Calculated properties

With DFT (r2SCAN), we obtain for π-phase Mg3FeAl9Si5 a plasma energy of 3.1 eV, a root mean square Fermi speed of 0.51 ×10⁶ m/s, a states of both spins at Fermi level of 0.23 per eV per atom, an electron phonon coupling lambda of 0.44, a transport electron phonon coupling of 0.45 and a phonon energy below which half of the transport coupling lies of 22 meV. Calculations on Sr7Bi3O2 (I4/mmm, tetragonal) with PBEsol + SOC yield a plasma energy (a) of 2.2 eV and a plasma energy (c) of 1.4 eV. Calculations on Sc3As2Te (P63/mmc, hexagonal) with PBEsol + SOC yield a plasma energy (a) of 3.6 eV and a plasma energy (c) of 0.59 eV. With DFT (r2SCAN), we obtain for SrRh4As2 (P42/mnm, tetragonal) a plasma energy of 3.9 eV, a root mean square Fermi speed of 0.43 ×10⁶ m/s, a coupling weighted logarithmic mean phonon energy of 16 meV, a coupling weighted root mean square phonon energy of 18 meV, a lambda times mean square phonon energy of 110 meV² and a phonon energy below which half of lambda lies of 17 meV. With PBEsol + SOC, we obtain for ThRhSi3 (I4mm) a plasma energy (a) of 4.3 eV and a plasma energy (c) of 2.8 eV. Calculations on NdCuSb2 (P4/nmm) with DFT (r2SCAN) yield a plasma energy (a) of 6.0 eV and a plasma energy (c) of 1.8 eV. Calculations on HoRh2Ge2 (I4/mmm, tetragonal) with DFT (r2SCAN) yield a plasma energy of 4.2 eV, a root mean square Fermi speed of 0.46 ×10⁶ m/s, a states of both spins at Fermi level of 0.54 per eV per atom, an electron phonon coupling lambda of 0.42, a transport electron phonon coupling of 0.47 and a phonon energy below which half of the transport coupling lies of 12 meV. With PBEsol + SOC, we obtain for ThCu2 (P6/mmm, hexagonal) a plasma energy (a) of 4.5 eV and a plasma energy (c) of 4.2 eV. With DFT (r2SCAN), we obtain for BaPt3Cu2 (P6/mmm) a plasma energy of 3.6 eV, a root mean square Fermi speed of 0.54 ×10⁶ m/s, a states of both spins at Fermi level of 0.31 per eV per atom, an electron phonon coupling lambda of 0.21, a transport electron phonon coupling of 0.21 and a phonon energy below which half of the transport coupling lies of 11 meV. Calculations on Ca3AuIn3Ge2 (P-62m, hexagonal) with DFT (r2SCAN) yield a plasma energy of 2.9 eV, a root mean square Fermi speed of 0.65 ×10⁶ m/s, a states of both spins at Fermi level of 0.18 per eV per atom, an electron phonon coupling lambda of 0.17, a transport electron phonon coupling of 0.17 and a phonon energy below which half of the transport coupling lies of 13 meV. With DFT (r2SCAN), we obtain for CoNiSi4 (R-3m, rhombohedral) a plasma energy of 5.8 eV, a root mean square Fermi speed of 0.99 ×10⁶ m/s, a coupling weighted logarithmic mean phonon energy of 29 meV, a coupling weighted root mean square phonon energy of 36 meV, a lambda times mean square phonon energy of 290 meV² and a phonon energy below which half of lambda lies of 38 meV. Calculations on Sc2Ga2Te (R-3m, rhombohedral) with PBEsol + SOC yield a plasma energy of 2.7 eV, a root mean square Fermi speed of 0.54 ×10⁶ m/s, a coupling weighted logarithmic mean phonon energy of 18 meV, a coupling weighted root mean square phonon energy of 21 meV, a lambda times mean square phonon energy of 63 meV² and a phonon energy below which half of lambda lies of 22 meV. Calculations on LuB2C2 (P4/mbm) with DFT (r2SCAN) yield a plasma energy of 5.3 eV, a root mean square Fermi speed of 0.81 ×10⁶ m/s, a states of both spins at Fermi level of 0.16 per eV per atom, an electron phonon coupling lambda of 0.57, a transport electron phonon coupling of 0.60 and a phonon energy below which half of the transport coupling lies of 35 meV.